First-principles data

NbWS4 in Cm | optB88-vdW | unit cell volume (Z = 2): 225.5 Å³ | volume per atom: 18.79 Å³
Cu2 Se5 Ta2 in P2 | r²SCAN+rVV10 | conventional cell volume (Z = 4): 815.4 Å³ | volume per atom: 22.65 Å³